Calculated properties

Formula, Space group, Case, Method, Remark, Upper cut-off frequency enclosing 50% of the integrated spectral thermal conductivity κ(ω) for 100 nm grains [cm^-1], Upper cut-off frequency enclosing 90% of the integrated spectral thermal conductivity κ(ω) for 100 nm grains [cm^-1]
SnTe, R3m, at 300 K, r2SCAN+rVV10, "These force constants put the top of the spectrum at 143 cm⁻¹, where frozen waves give 133, so the fit is doubtful", 58, 100
EuO6RhSr3, "R-3c, no. 167", at 600 K, r2SCAN meta-GGA, -, 74, 202
B3LaO10Sr4, "Cm, no. 8", at 300 K, r2SCAN meta-GGA, -, 70, 201
Bi2O10Te2W, "C2/c, no. 15", at 300 K, r2SCAN+rVV10, -, 44, 294
H2Ra2Te, "I4/mmm, no. 139", at 300 K, r2SCAN+rVV10, -, 51, 80
Ca3S2Te, "P-3m1, no. 164", at 600 K, r2SCAN+rVV10, -, 89, 186
SeSi2, "Cmcm, no. 63", at 600 K, r2SCAN+rVV10, -, 108, 235
Mg2P2Se6, "R-3, no. 148", at 600 K, r2SCAN+rVV10, -, 50, 99
Lu2MnSe4 spinel, -, at 600 K, r2SCAN+rVV10, -, 38, 95
MnPSe3, "C2/m, no. 12", at 300 K, r2SCAN+rVV10, -, 45, 100
CK2Mn3O11V2, "P6_3/m, no. 176", at 600 K, r2SCAN+U, -, 65, 285
orthorhombic Li2NiO2, -, at 600 K, r2SCAN+U, -, 156, 300